Simulation summary

Compound & Symmetry & System & Functional & Lowest optical phonon at the zone centre (negative if imaginary) [cm⁻¹] \\
\hline
KNa$_2$AuO$_2$ & Pnnm, No. 58 & - & HSE06 hybrid DFT & 54.11 \\
WAg$_2$Ni & Pmmm, No. 47 & - & PET-OMat-S (machine-learned potential) & 59.57 \\
SrRu$_2$Si$_2$ & I4/mmm, No. 139 & - & HSE06 hybrid DFT & 123.0 \\
MgAu$_5$As & P4/mmm, No. 123 & cell parameters taken from MgPt$_5$As & MACE-MPA-0 (machine-learned potential) & 66.81 \\
Nb3W3AlSn & R3 & - & HSE06 hybrid DFT & 82.71 \\
hcp Al & P63/mmc & - & DFT (PBEsol) & 146.9 \\
zeta′-Au$_5$Sn & - & -0.75% uniaxial strain parallel to [0001] & r2SCAN meta-GGA & 35.12 \\
Ta7Mo & Cmmm & - & DFT (PBEsol) & 97.51 \\
SrRu2O6 & P-31m & - & DFT (PBEsol) & 105.9 \\
CaYZn2Ge2 & P-3m1 & on the lattice of CaYCu2Ge2 & HSEsol & 61.15 \\
ordered In$_{0.2}$Al$_{0.8}$P & R3m, No. 160 & under an applied pressure of 3 GPa & HSE06 hybrid DFT & 53.64 \\
ordered Sb$_{1.5}$P$_{0.5}$As$_2$Ga & Imm2, No. 44 & - & PET-OMat-S (machine-learned potential) & -39.91 \\
PdNiP & P-62m, No. 189 & cell parameters taken from FeNiP & SevenNet-0 (machine-learned potential) & 96.04 \\
HfAlC$_2$ & P4/mmm, No. 123 & +2.4% uniaxial strain parallel to [001] & HSE06 hybrid DFT & 168.7 \\
Zr$_2$MoAu & Fm-3m, No. 225 & biaxial ε$_∥$ = +3%, (001) plane & DFT (PBEsol) & 113.6 \\
CaBiSe$_3$ & C2/m, No. 12 & cell parameters taken from BaBiSe$_3$ & PET-OMat-S (machine-learned potential) & -42.36 \\